Calculated properties

indium orthoniobate (space group C2/m), Mg_In / DD-RSH-CAM / E(+/0) - E_VBM 1.94 eV / E_CBM - E(+/0) 4.56 eV / E(0/-) - E_VBM 2.09 eV / E_CBM - E(0/-) 4.41 eV
SnSiNi6Ge4 (space group P6/mmm) / MACE-MPA-0 (machine-learned potential) / Voigt–Reuss–Hill shear modulus 65.42 GPa / Young's modulus (Voigt–Reuss–Hill average) 169.0 GPa / C11 241.0 GPa / C12 90.86 GPa / C13 77.66 GPa / C33 244.4 GPa
LiNdGe (space group P-62m), holes / r2SCAN + spin-orbit coupling (remark: The undoped crystal's own electrons and holes change the coefficient by 10 μV/K or more up to 10²⁰ per cm³ at 300 K, up to 10²⁰ at 600 K and up to 10²¹ at 900 K, and the second set's often at heavier doping and lower temperature too. Those values, of which some even have their sign reversed, hang on the overlap, and on giving electrons and holes the same relaxation time. r2SCAN can close a real gap. In the DFT code and without spin-orbit coupling, HSE06 gives these bands no gap) / S (300 K, doping 1e+18 cm⁻³) -50 uV/K / S (300 K, doping 1e+19 cm⁻³) -17 uV/K / S (300 K, doping 1e+20 cm⁻³) 95 uV/K / S (300 K, doping 1e+21 cm⁻³) 60 uV/K
Th3Bi4 (space group I-43d) / r2SCAN+rVV10 / mean phonon frequency ⟨ω⟩ for Th atoms 84 cm-1 / mean phonon frequency ⟨ω⟩ for Bi atoms 87 cm-1
wurtzite aluminium antimonide, p-type conduction / HSE06 + spin-orbit coupling / peak relaxation-time-normalized power factor at 300 K 3.8 ×10¹⁰ W/(m K² s) / peak relaxation-time-normalized power factor at 600 K 12 ×10¹⁰ W/(m K² s) / peak relaxation-time-normalized power factor at 900 K 23 ×10¹⁰ W/(m K² s)
C12H11N3 (space group P2_1) / r2SCAN+rVV10 / formation energy from the elements 0.1 eV/atom
MoTeSe (space group P-3m1) / r2SCAN+rVV10 / calculated Eg 0.6 eV
Ti3Ru4Zn (space group P4/mmm) / r2SCAN / unscreened Drude ħω_p 4.91 eV / lowest unscreened intraband plasma energy over electric-field directions 4.83 eV / energy of the lowest-lying plasmon 11.42 eV / solar absorptance at zero transmittance 44 % / daylight transmittance of a 10 nm film 12 % / spectral width of the indefinite-permittivity range 0.00 eV
AgInCr4Se8 (space group F-43m) / r2SCAN / phonon contribution to the Helmholtz free energy (T = 50 K) 31 meV/atom / phonon contribution to the Helmholtz free energy (T = 100 K) 27 meV/atom / phonon contribution to the Helmholtz free energy (T = 200 K) 8 meV/atom / phonon contribution to the Helmholtz free energy (T = 298 K) -22 meV/atom / phonon contribution to the Helmholtz free energy (T = 600 K) -156 meV/atom / phonon contribution to the Helmholtz free energy (T = 1000 K) -394 meV/atom
Cu2CdSnTe3S (space group Cm), p-type conduction / HSE06 + spin-orbit coupling / maximum power factor per unit relaxation time (PF/τ) for Seebeck magnitudes ≥ 100 μV/K at 300 K 5.0 ×10¹⁰ W/(m K² s) / maximum power factor per unit relaxation time (PF/τ) for Seebeck magnitudes ≥ 100 μV/K at 600 K 21 ×10¹⁰ W/(m K² s)
Mg2Zn3 (space group Cmce) / r2SCAN / orbital-resolved DOS at EF for Zn 3d (eV⁻¹ per Zn atom) 0.004
Te4O4Se3S (space group Cm) / MACE-MPA-0+D3(BJ) (machine-learned potential) / atomic volume 21 Å3/atom